Computed values

[HSE06 + spin-orbit coupling] CuBSeS [I212121], holes in the valence band: thermopower S with 1e+18 carriers/cm³ at 600 K = 642 μV/K, thermopower S with 1e+19 carriers/cm³ at 600 K = 446 μV/K, thermopower S with 1e+20 carriers/cm³ at 600 K = 270 μV/K, thermopower S with 1e+21 carriers/cm³ at 600 K = 137 μV/K
[r2SCAN] Co2RhSi [P42/mnm]: magnetic moment per atom = 0.0 μ_B/atom
[HSE06] wurtzite GaN [P63mc], P on N's site next to a vacancy of Ga (remark: P_N–v_Ga(0) can rearrange into a lower defect; P_N–v_Ga can rearrange into a lower defect): (0/1-) charge transition level above the VBM = 1.23 eV, (0/1-) charge transition level below the CBM = 1.97 eV
[r2SCAN+rVV10 with HSE06 band edges] GaAl4Sb5 [Imm2], Sb on the Ga site, in the growth limit that most favours this defect: formation energy for E_F in the middle of the band gap = 1.58 eV